First-principles data

C10H14Cd2Cl4CuN4O8 (P-1) by r2SCAN+rVV10 => effective density of states at the valence band edge at 300 K 8.4e+20 per cm³, VB1–VB2 splitting in the spin channel of the VBM 0.95 eV, energy offset to the valence-band maximum of the other spin channel 0.38 eV
Na2Cr2US6 (C2/m) by DFT (r2SCAN) => effective density of states at the valence band edge at 300 K 1.6e+20 per cm³, VB1–VB2 splitting in the spin channel of the VBM 0.06 eV, energy offset to the valence-band maximum of the other spin channel 1.37 eV
WP5O15 (P2_1/m, monoclinic) by r2SCAN+U+rVV10 => effective density of states at the valence band edge at 300 K 1.4e+21 per cm³, VB1–VB2 splitting in the spin channel of the VBM 0.00 eV
CrNiF6 (R-3, rhombohedral) by r2SCAN+U => effective density of states at the valence band edge at 300 K 2.4e+21 per cm³, VB1–VB2 splitting in the spin channel of the VBM 0.00 eV, energy offset to the valence-band maximum of the other spin channel 0.67 eV
Ba2GdPaO6 (C2/m) by DFT (r2SCAN) => effective density of states at the valence band edge at 300 K 8.2e+19 per cm³, VB1–VB2 splitting in the spin channel of the VBM 0.01 eV, energy offset to the valence-band maximum of the other spin channel 0.27 eV
La7OsBr12 (R-3) by r2SCAN+rVV10 => effective density of states at the valence band edge at 300 K 1.8e+20 per cm³, VB1–VB2 splitting in the spin channel of the VBM 0.03 eV, energy offset to the valence-band maximum of the other spin channel 0.01 eV
Mn3Li2F8 (P-1, triclinic) by r2SCAN+U => effective density of states at the valence band edge at 300 K 6.6e+20 per cm³, VB1–VB2 splitting in the spin channel of the VBM 0.16 eV, energy offset to the valence-band maximum of the other spin channel 0.24 eV
Ti2Fe4O9 (P-1, triclinic) by r2SCAN+U => effective density of states at the valence band edge at 300 K 5.2e+20 per cm³, VB1–VB2 splitting in the spin channel of the VBM 0.05 eV, energy offset to the valence-band maximum of the other spin channel 1.15 eV